Simulation summary

With r2SCAN+rVV10, we obtain for Y6NiI10 (P-1) an energy to give off solid I of 2.30 eV per I atom and a mass that the first step gives off as I of 34.1 %.